Simulation summary

Calculations on NbWMo2Se8 (P3m1) with PBE+D3(BJ) yield a cell volume of 241.0 Å³, a number of atoms in the cell of 12 and a volume per atom of 20.09 Å³.